thallium metaborate (R32, #155) by DFT (r2SCAN) => conventional cell volume (hexagonal axes, 36 atoms) 640.8 Å³, volume per atom 17.80 Å³
AcAsS (P2₁/m, #11) by r2SCAN+D4 => conventional cell volume 313.7 Å³, number of formula units Z 4
manganese nickel antimonide MnNiSb₆ (C2/m, #12) by DFT (r2SCAN) => conventional cell volume (Z = 4) 817.9 Å³
vanadium tungsten phosphide VWP₂ (Imm2, #44) by optB88-vdW => conventional cell volume (Z = 2) 113.1 Å³, volume per atom 14.14 Å³
strontium hafnium zirconium oxide Sr₂HfZrO₆ (P4/mmm, #123) by PET-OMat-S+D3(BJ) (machine-learned potential) => conventional cell volume (10 atoms) 141.2 Å³
potassium sodium plutonium chloride KNa₂PuCl₆ (R3, #146) by r2SCAN+U => conventional cell volume (hexagonal axes, 30 atoms) 868.8 Å³
ordered Hf₀.₅Zr₀.₅As₂ (Pmn2₁, #31) by MACE-MPA-0 (machine-learned potential) => conventional cell volume 227.6 Å³, number of atoms in the cell 12, volume per atom 18.97 Å³
zirconium tantalum nitride Zr₂Ta₃N₅ (I4/mmm, #139) by PET-OMat-S (machine-learned potential) => conventional cell volume (Z = 2) 226.8 Å³
fcc cobalt by rSCAN => conventional cell volume 43.34 Å³, number of atoms in the cell 4
CaPdSi (P4/nmm) by GAM => conventional cell volume (Z = 2) 122.6 Å³, volume per atom 20.43 Å³
lutetium monosilicide (Cmcm, #63) by DFT (LDA) => conventional cell volume (Z = 4) 150.5 Å³
VAuZn₂ intermetallic (P4/mmm, #123) by PET-OMAD-S (machine-learned potential) => conventional cell volume 57.06 Å³, number of atoms in the cell 4
Hf2SnSSe5 (P3m1) by r2SCAN+D3(BJ) => conventional cell volume 226.2 Å³, number of formula units Z 1
CuSrTeO₅ (C2/c, #15) by DFT (r2SCAN) => conventional cell volume 417.9 Å³, number of atoms in the cell 32, volume per atom 13.06 Å³
C₅H₄Br₂OS₂ (C2/c, #15) by r2SCAN+D3(BJ) => conventional cell volume (56 atoms) 831.3 Å³
V₃Ag intermetallic (Cmmm, #65) by DFT (r2SCAN) => conventional cell volume (Z = 2) 115.0 Å³